Q: What does r2SCAN+U give for orthorhombic TiNdO3 in Pnma, No. 62 (T/K = 300)?
A: The lattice heat conductivity is 5.8 W/mK, the lattice thermal conductivity without isotope scattering is 5.9 W/mK, the lattice contribution to the thermal conductivity with 100 nm grains is 4.0 W/mK, the lattice thermal diffusivity is 2.1 mm²/s, the constant-volume heat capacity is 2.70 MJ/(m³ K) and the heat-capacity-weighted mean anharmonic linewidth relative to frequency (%) is 2.1.

Q: What does DFT-r2SCAN give for orthorhombic Y3La5O12 in I212121, No. 24 (T/K = 300)?
A: The κph ∥ a is 5.6 W/mK, the κph ∥ b is 5.6 W/mK and the phonon thermal conductivity parallel to c is 5.5 W/mK.

Task: estimate the DFT-r2SCAN result for orthorhombic SnHfO4 in Cmmm, No. 65 (T/K = 300).
Answer: lattice heat conductivity 33 W/mK, lattice thermal conductivity without isotope scattering 34 W/mK, lattice contribution to the thermal conductivity with 100 nm grains 18 W/mK, lattice thermal diffusivity 13 mm²/s, constant-volume heat capacity 2.54 MJ/(m³ K) and heat-capacity-weighted mean anharmonic linewidth relative to frequency (%) 1.0

Q: What does r2SCAN+rVV10 give for AlSe in P63/mmc (at 300 K)?
A: The κph ∥ a is 34 W/mK, the κph ∥ b is 34 W/mK and the phonon thermal conductivity parallel to c is 1.9 W/mK.

Task: estimate the r2SCAN+rVV10 result for monoclinic Sn3GeS4 in Pm, No. 6 (T/K = 300).
Answer: lattice heat conductivity 2.2 W/mK, lattice thermal conductivity without isotope scattering 2.3 W/mK, lattice contribution to the thermal conductivity with 100 nm grains 1.7 W/mK, lattice thermal diffusivity 1.4 mm²/s, constant-volume heat capacity 1.65 MJ/(m³ K) and heat-capacity-weighted mean anharmonic linewidth relative to frequency (%) 2.1

Task: estimate the r2SCAN+rVV10 result for tetragonal BiCa2Ba2SbO in I4mm, No. 107 (T/K = 300).
Answer: κph ∥ a 3.4 W/mK, κph ∥ b 3.4 W/mK and phonon thermal conductivity parallel to c 1.3 W/mK

Q: What does DFT-r2SCAN give for orthorhombic CdMg3O4 in Pmn21, No. 31 (T/K = 600)?
A: The lattice heat conductivity is 9.7 W/mK, the lattice thermal conductivity without isotope scattering is 9.8 W/mK, the lattice contribution to the thermal conductivity with 100 nm grains is 5.8 W/mK, the lattice thermal diffusivity is 3.2 mm²/s, the constant-volume heat capacity is 3.00 MJ/(m³ K) and the heat-capacity-weighted mean anharmonic linewidth relative to frequency (%) is 1.8.

Task: estimate the DFT-r2SCAN result for monoclinic ErSeO3F in P21/c, No. 14 (T/K = 300).
Answer: lattice heat conductivity 2.9 W/mK, lattice thermal conductivity without isotope scattering 2.9 W/mK, lattice contribution to the thermal conductivity with 100 nm grains 2.2 W/mK, lattice thermal diffusivity 1.2 mm²/s, constant-volume heat capacity 2.49 MJ/(m³ K) and heat-capacity-weighted mean anharmonic linewidth relative to frequency (%) 2.2

Q: What does DFT-r2SCAN give for tetragonal Hf5Si4 in P41212, No. 92 (T/K = 600) (remark: metallic, and in good metals electrons carry most of the heat; the lattice part leaves out scattering by electrons, so may be too high)?
A: The lattice heat conductivity is 4.3 W/mK, the lattice thermal conductivity without isotope scattering is 4.3 W/mK, the lattice contribution to the thermal conductivity with 100 nm grains is 2.6 W/mK, the lattice thermal diffusivity is 1.9 mm²/s, the constant-volume heat capacity is 2.28 MJ/(m³ K) and the heat-capacity-weighted mean anharmonic linewidth relative to frequency (%) is 1.5.

Task: estimate the r2SCAN+rVV10 result for Ca2In2S5 in P-3m1 (at 300 K).
Answer: κph ∥ a 11 W/mK, κph ∥ b 11 W/mK and phonon thermal conductivity parallel to c 1.9 W/mK

Q: What does DFT-r2SCAN give for monoclinic ZnMg4O5 in C2/m, No. 12 (T/K = 600)?
A: The κph ∥ a is 7.5 W/mK, the κph ∥ b is 9.9 W/mK and the phonon thermal conductivity parallel to c is 6.8 W/mK.

Q: What does DFT-r2SCAN give for rhombohedral Pd2KO3 in R-3m, No. 166 (T/K = 600)?
A: The lattice heat conductivity is 4.1 W/mK, the lattice thermal conductivity without isotope scattering is 4.1 W/mK, the lattice contribution to the thermal conductivity with 100 nm grains is 3.3 W/mK, the lattice thermal diffusivity is 1.7 mm²/s, the constant-volume heat capacity is 2.34 MJ/(m³ K) and the heat-capacity-weighted mean anharmonic linewidth relative to frequency (%) is 2.1.

Q: What does DFT-r2SCAN give for orthorhombic Mg2AlO5B in Pbam, No. 55 (T/K = 600)?
A: The lattice heat conductivity is 9.3 W/mK, the lattice thermal conductivity without isotope scattering is 9.5 W/mK, the lattice contribution to the thermal conductivity with 100 nm grains is 7.9 W/mK, the lattice thermal diffusivity is 2.3 mm²/s, the constant-volume heat capacity is 4.00 MJ/(m³ K) and the heat-capacity-weighted mean anharmonic linewidth relative to frequency (%) is 2.4.

Task: estimate the DFT-r2SCAN result for orthorhombic BaB4S7 in Pmn21, No. 31 (T/K = 300).
Answer: κph ∥ a 4.4 W/mK, κph ∥ b 6.4 W/mK and phonon thermal conductivity parallel to c 6.7 W/mK

Task: estimate the r2SCAN+U result for MnPtF6 in R-3 (at 600 K).
Answer: lattice heat conductivity 3.1 W/mK, lattice thermal conductivity without isotope scattering 3.1 W/mK, lattice contribution to the thermal conductivity with 100 nm grains 2.7 W/mK, lattice thermal diffusivity 1.0 mm²/s, constant-volume heat capacity 2.97 MJ/(m³ K) and heat-capacity-weighted mean anharmonic linewidth relative to frequency (%) 7.2

Q: What does DFT-r2SCAN give for cubic AlIrFeHf in F-43m, No. 216 (T/K = 300)?
A: The lattice heat conductivity is 25 W/mK, the lattice thermal conductivity without isotope scattering is 26 W/mK, the lattice contribution to the thermal conductivity with 100 nm grains is 12 W/mK, the lattice thermal diffusivity is 9.6 mm²/s, the constant-volume heat capacity is 2.61 MJ/(m³ K) and the heat-capacity-weighted mean anharmonic linewidth relative to frequency (%) is 0.29.

Q: What does DFT-r2SCAN give for rhombohedral HgMgO2 in R-3m, No. 166 (T/K = 600)?
A: The lattice heat conductivity is 9.6 W/mK, the lattice thermal conductivity without isotope scattering is 9.7 W/mK, the lattice contribution to the thermal conductivity with 100 nm grains is 7.6 W/mK, the lattice thermal diffusivity is 3.3 mm²/s, the constant-volume heat capacity is 2.92 MJ/(m³ K) and the heat-capacity-weighted mean anharmonic linewidth relative to frequency (%) is 4.9.

Q: What does DFT-r2SCAN give for trigonal TaZrBiO6 in P-31c, No. 163 (T/K = 300)?
A: The lattice heat conductivity is 1.5 W/mK, the lattice thermal conductivity without isotope scattering is 1.5 W/mK, the lattice contribution to the thermal conductivity with 100 nm grains is 1.5 W/mK, the lattice thermal diffusivity is 0.64 mm²/s, the constant-volume heat capacity is 2.37 MJ/(m³ K) and the heat-capacity-weighted mean anharmonic linewidth relative to frequency (%) is 6.3.

Task: estimate the r2SCAN+rVV10 result for rhombohedral MoTeS in R3m, No. 160 (T/K = 300).
Answer: lattice heat conductivity 29 W/mK, lattice thermal conductivity without isotope scattering 33 W/mK, lattice contribution to the thermal conductivity with 100 nm grains 13 W/mK, lattice thermal diffusivity 17 mm²/s, constant-volume heat capacity 1.74 MJ/(m³ K) and heat-capacity-weighted mean anharmonic linewidth relative to frequency (%) 0.30

Q: What does DFT-r2SCAN give for monoclinic WO3 in P21/c (at 600 K)?
A: The κph ∥ a is 5.4 W/mK, the κph ∥ b is 3.4 W/mK and the phonon thermal conductivity parallel to c is 4.0 W/mK.

Task: estimate the DFT-r2SCAN result for shimazakiite-4O (dicalcium diborate) (T/K = 300).
Answer: lattice heat conductivity 3.4 W/mK, lattice thermal conductivity without isotope scattering 3.4 W/mK, lattice contribution to the thermal conductivity with 100 nm grains 2.7 W/mK, lattice thermal diffusivity 1.5 mm²/s, constant-volume heat capacity 2.22 MJ/(m³ K) and heat-capacity-weighted mean anharmonic linewidth relative to frequency (%) 2.2

Task: estimate the DFT-r2SCAN result for wurtz-stannite SnCdLi2S4 (T/K = 300).
Answer: lattice heat conductivity 5.6 W/mK, lattice thermal conductivity without isotope scattering 5.7 W/mK, lattice contribution to the thermal conductivity with 100 nm grains 2.9 W/mK, lattice thermal diffusivity 3.5 mm²/s, constant-volume heat capacity 1.61 MJ/(m³ K) and heat-capacity-weighted mean anharmonic linewidth relative to frequency (%) 1.3

Task: estimate the r2SCAN+rVV10 result for HfS2 in R-3m (at 600 K).
Answer: lattice heat conductivity 5.8 W/mK, lattice thermal conductivity without isotope scattering 5.8 W/mK, lattice contribution to the thermal conductivity with 100 nm grains 3.6 W/mK, lattice thermal diffusivity 3.3 mm²/s, constant-volume heat capacity 1.76 MJ/(m³ K) and heat-capacity-weighted mean anharmonic linewidth relative to frequency (%) 7.0

Q: What does DFT-r2SCAN give for M'-erbium orthotantalate (T/K = 600)?
A: The κph ∥ a is 3.9 W/mK, the κph ∥ b is 2.5 W/mK and the phonon thermal conductivity parallel to c is 3.8 W/mK.

Task: estimate the r2SCAN+U result for orthorhombic cobaltous chromate in Cmcm, No. 63 (T/K = 300).
Answer: κph ∥ a 11 W/mK, κph ∥ b 7.5 W/mK and phonon thermal conductivity parallel to c 7.4 W/mK

Q: What does r2SCAN+U give for BaFe2(PO4)2 in P1 (at 600 K)?
A: The lattice heat conductivity is 1.8 W/mK, the lattice thermal conductivity without isotope scattering is 1.8 W/mK, the lattice contribution to the thermal conductivity with 100 nm grains is 1.6 W/mK, the lattice thermal diffusivity is 0.60 mm²/s, the constant-volume heat capacity is 2.94 MJ/(m³ K) and the heat-capacity-weighted mean anharmonic linewidth relative to frequency (%) is 5.0.

Q: What does r2SCAN+rVV10 give for monoclinic In4MnZnS8 in Cm, No. 8 (T/K = 600)?
A: The κph ∥ a is 0.85 W/mK, the κph ∥ b is 3.1 W/mK and the phonon thermal conductivity parallel to c is 3.0 W/mK.

Q: What does DFT-r2SCAN give for trigonal AlBiTeO6 in P312, No. 149 (T/K = 300)?
A: The lattice heat conductivity is 6.7 W/mK, the lattice thermal conductivity without isotope scattering is 6.8 W/mK, the lattice contribution to the thermal conductivity with 100 nm grains is 4.7 W/mK, the lattice thermal diffusivity is 2.8 mm²/s, the constant-volume heat capacity is 2.42 MJ/(m³ K) and the heat-capacity-weighted mean anharmonic linewidth relative to frequency (%) is 1.2.

Q: What does r2SCAN+rVV10 give for monoclinic GaAgTeSe in Cc, No. 9 (T/K = 300)?
A: The κph ∥ a is 0.97 W/mK, the κph ∥ b is 0.90 W/mK and the phonon thermal conductivity parallel to c is 0.98 W/mK.

Q: What does DFT-r2SCAN give for monoclinic BiLu3O3 in C2/m, No. 12 (T/K = 300)?
A: The lattice heat conductivity is 1.3 W/mK, the lattice thermal conductivity without isotope scattering is 1.3 W/mK, the lattice contribution to the thermal conductivity with 100 nm grains is 1.1 W/mK, the lattice thermal diffusivity is 0.63 mm²/s, the constant-volume heat capacity is 2.05 MJ/(m³ K) and the heat-capacity-weighted mean anharmonic linewidth relative to frequency (%) is 6.9.

Task: estimate the r2SCAN+rVV10 result for orthorhombic Ba3SiS5 in Pnma, No. 62 (T/K = 600).
Answer: κph ∥ a 0.60 W/mK, κph ∥ b 0.71 W/mK and phonon thermal conductivity parallel to c 0.66 W/mK

Task: estimate the DFT-r2SCAN result for rhombohedral strontium nitride bromide in R-3m, No. 166 (T/K = 600).
Answer: κph ∥ a 2.0 W/mK, κph ∥ b 2.0 W/mK and phonon thermal conductivity parallel to c 1.2 W/mK